| formula | symmetry | case | method | remark | result |
|---|---|---|---|---|---|
| trigonal TiSi3C4 | P3m1, trigonal | - | DFT-HSE06 | - | volume 10.5 Å³ per atom |
| rhombohedral ordered Cd0.5Zn0.5Te | R3m, rhombohedral | 300 K | r2SCAN+rVV10 | - | cubic forces at classical thermal displacements percent of harmonic 23; four phonon percent of heat carrying phonons scattering 25; tunnelling percent of conductivity 1 |
| orthorhombic BeZnSe2 | Pna21, orthorhombic | (100) slab, terminated by BeZnSe2 over BeZnSe2 | DFT-r2SCAN | - | outer atoms move out from slab middle (Se) 0.14 Å; outer atoms move out from slab middle (Be) -0.54 Å; outer atoms move out from slab middle (Zn) -0.49 Å |
| trigonal Ni2CoMo3Si3 | P3m1, trigonal | lattice parameters set to Nb3CoNi2Si3 values | DFT-PBEsol | doubtful | density of states within about 0.2 eV of the Fermi level 0.683 states/eV per atom |
| trigonal WNb3Si2C6 | P3m1, trigonal | neutral carbon vacancy defect (Vac_C) (site 1 of 6), 36 atoms per supercell | SOGGA11 | - | density of states within about 0.4 eV of the Fermi level 0.477 states/eV per atom |
| Zr6FeGa2 | P-62m | - | DFT-r2SCAN | - | rms displacement along one axis at 0 K (Zr) 0.039 Å; rms displacement along one axis at 0 K (Fe) 0.046 Å; rms displacement along one axis at 0 K (Ga) 0.044 Å |
| rhombohedral NiV3Hf2 | R-3m, rhombohedral | - | PBEsol+SOC | - | superconducting temperature at other mu star (0.10) 3.1 K; superconducting temperature at other mu star (0.16) 1.1 K |
| orthorhombic MnY2LiS5 | Cmc21, orthorhombic | - | DFT-r2SCAN | - | calculated least direct gap 0.77 eV |
| rhombohedral Zn2RhBa | R3m, rhombohedral | - | PET-MAD-S 1.6 (machine-learned potential) | - | bulk modulus 54 GPa |
| cubic InCu4Dy | F-43m, cubic | - | DFT-r2SCAN | - | permittivity at 633 nm (ε1) -20; permittivity at 633 nm (ε2) 39 |
| tetragonal In2CdSiAs4 | I-42m, tetragonal | hole-type charge carriers | r2SCAN+SOC | The undoped crystal's own electrons and holes change the coefficient by 10 μV/K or more up to 10¹⁹ per cm³ at 900 K, and the second set's often at heavier doping and lower temperature too. Those values hang on the gap, and on giving electrons and holes the same relaxation time. r2SCAN usually makes a gap too narrow. HSE06 gives these bands a gap of 0.94 eV | highest power factor over relaxation time (with a coefficient of at least 100 microvolt per K, 300 K) 9.2 ×10¹⁰ W/(m K² s) |
| rhombohedral SnPu3Rb3Te8 | R-3m, rhombohedral | - | r2SCAN+rVV10 | - | mean Bader basin volume (Rb) 30.5 Å³; mean Bader basin volume (Pu) 23.2 Å³; mean Bader basin volume (Sn) 22.6 Å³; mean Bader basin volume (Te) 49.2 Å³ |